{"formula": "P42/mnm GeO2(110) on Ibam Ba2ZnBi2(110)", "xc": "r2SCAN+rVV10", "work of separation [J/m²]": 1.07, "shortest distance across [Å]": 2.54, "interface dipole [eV]": 3.31}
{"formula": "V(110) (Im-3m)/IrGe4(0001) (P3_121) interface", "xc": "r2SCAN+rVV10", "work of separation [J/m²]": 3.89, "shortest distance across [Å]": 2.44, "contact potential [eV]": 0.436}